Task: estimate the HSE06 result for C6H16N2O10Te2V2 (P-1).
Answer: computed Eg (direct) 4.24 eV, computed band-gap energy (incl. SOC) 4.22 eV and computed direct band gap with SOC 4.22 eV

Task: estimate the r2SCAN result for the (10-11) surface plane of DyAu3Al7 (R-3c) (Al termination above Al and AuAl).
Answer: work function 4.37 eV

Task: estimate the r²SCAN with HSE06 band edges result for the Vac(Se) defect in CuInSeS (Cc) (growth conditions most conducive to defect formation).
Answer: formation energy with the Fermi level at midgap 1.26 eV

Task: estimate the HSE06 result for Rb2TaOCl5 (I4mm).
Answer: computed E_gap 3.91 eV

Q: What does PBEsol give for V5FeRu2 (Cmmm)?
A: The ΔHf is -0.26 eV atom⁻¹.

Q: What does r2SCAN give for the (10-14) surface plane of BaGa2O(BO3)2 (R32) (O termination above Ga, O and O, from the bulk band edges)?
A: The CBM depth below vacuum is 1.84 eV.

Task: estimate the r2SCAN result for ordered ZnGeAs1.5P0.5 (C2) (for T = 600 K).
Answer: median heat-carrier MFP 99 nm, κ-weighted median phonon speed 2.8 km/s and median lifetime of heat-carrying phonons 28 ps

Q: What does r²SCAN with spin–orbit coupling give for positive charge carriers (holes) in AgCuHgGeS4 (I-4) (remark: The undoped crystal's own electrons and holes change the coefficient by 10 μV/K or more up to 10¹⁸ per cm³ at 300 K, up to 10¹⁹ at 600 K and up to 10²⁰ at 900 K, and the second set's often at heavier doping and lower temperature too. Those values, of which some even have their sign reversed, hang on the gap, and on giving electrons and holes the same relaxation time. r2SCAN usually makes a gap too narrow. HSE06 gives these bands a gap of 1.03 eV)?
A: The peak relaxation-time-normalized power factor at 300 K is 16 ×10¹⁰ W/(m K² s), the peak relaxation-time-normalized power factor at 600 K is 46 ×10¹⁰ W/(m K² s) and the peak relaxation-time-normalized power factor at 900 K is 65 ×10¹⁰ W/(m K² s).

Task: estimate the r2SCAN result for MnCu4Sn (F-43m).
Answer: one-dimensional rms displacement of Mn atoms at 0 K 0.050 Å, one-dimensional rms displacement of Cu atoms at 0 K 0.045 Å and one-dimensional rms displacement of Sn atoms at 0 K 0.038 Å

Q: What does HSE06 give for Ba2Cu3CmO6 (P4/mmm)?
A: The computed E_gap is 2.15 eV.

Task: estimate the r2SCAN result for Nb2MnAl3 (P63/mmc).
Answer: mean atomic volume 15.5 Å³ per atom

Q: What does r2SCAN give for Ca2Ir4Ge3Sb (P-4m2)?
A: The ħω_p (intraband, unscreened) is 3.68 eV, the lowest principal unscreened plasma frequency is 2.55 eV, the energy of the lowest plasmon mode is 18.29 eV, the plasmonic figure of merit −ε′/ε″ at 633 nm is 0.42, the opaque-surface solar absorptance α_sol is 43 % and the visible light transmittance of a 10 nm film is 31 %.

Task: estimate the r2SCAN result for Hf3Zr3FeSn2 (P-62m).
Answer: unscreened plasma frequency 3.68 eV, rms Fermi velocity ⟨v_F²⟩^(1/2) 3.66 ×10⁵ m/s, figure of merit ρ0λ 14.6 ×10⁻¹⁶ Ω m², minimum plasma frequency 2.12 eV, maximum plasma energy ħω_p 5.62 eV and ρλ along the most favorable axis 6.98 ×10⁻¹⁶ Ω m²

Q: What does PET-OMat-S (machine-learned potential) give for the Ir(Co) defect in cobalt monosilicide (P21/c) (substituted fraction x = 1/16)?
A: The substitution energy E_sub is 0.13 eV.

Task: estimate the r²SCAN+rVV10 result for amorphous SiO0.24N1.173 (remark: a learned potential made the glass).
Answer: electronic dielectric constant 3.80 and total static dielectric constant 7.77

Q: What does HSE06 with spin–orbit coupling give for electrons in CaSbAsO6 (P-31c)?
A: The S at carrier concentration 1e+18 cm⁻³ and T = 900 K is -532 uV/K, the S at carrier concentration 1e+19 cm⁻³ and T = 900 K is -336 uV/K and the S at carrier concentration 1e+20 cm⁻³ and T = 900 K is -155 uV/K.

Task: estimate the HSE06 result for C on Si's site next to interstitial Co in diamond cubic Si (Fd-3m) (remark: shallow levels aren't counted).
Answer: maximum stable charge 1 e and lowest stable charge state 0 e

Task: estimate the r²SCAN with spin–orbit coupling result for positive charge carriers (holes) in Co2PdNb4Se12 (C2/m) (remark: The undoped crystal's own electrons and holes change the coefficient by 10 μV/K or more up to 10²⁰ per cm³ at 300 K, up to 10²¹ at 600 K and up to 10²¹ at 900 K, and the second set's often at heavier doping and lower temperature too. Those values, of which some even have their sign reversed, hang on the overlap, and on giving electrons and holes the same relaxation time. r2SCAN can close a real gap).
Answer: S at carrier concentration 1e+20 cm⁻³ and T = 900 K -6 uV/K and S at carrier concentration 1e+21 cm⁻³ and T = 900 K 32 uV/K

Task: estimate the r²SCAN+rVV10 result for LaY4Sb5 (Immm).
Answer: DOS at EF 0.11 per eV per atom

Task: estimate the r²SCAN+U result for ferrous hydroxychloride (C2/m) (remark: has imaginary modes).
Answer: maximum imaginary frequency in the phonon spectrum (given as negative) -85 1/cm, maximum phonon frequency 3747 1/cm and highest zone-centre LO frequency 3747 1/cm

Q: What does r²SCAN+U give for BaUNbO6 (P-31c)?
A: The magnetic moment on the uranium atom is 0.90 μB.

Task: estimate the r²SCAN+rVV10 result for Mg2CdNi3Zn2 (Immm) (at the lattice parameters of Mg2CdPd3Zn2).
Answer: density of electronic states g(E) within roughly 0.2 eV on either side of the Fermi level 0.386 states/eV per atom

Q: What does MACE-MPA-0 (machine-learned potential) give for Ru2PtAl4 (R-3m)?
A: The incompressibility is 180 GPa.

Q: What does r²SCAN+rVV10 with HSE06 band edges give for antiperovskite K3AuO (100) deposited on tetragonal WO3 (001)?
A: The VBO (K3AuO − WO3) is 1.56 eV and the CBO (K3AuO − WO3) is 1.30 eV.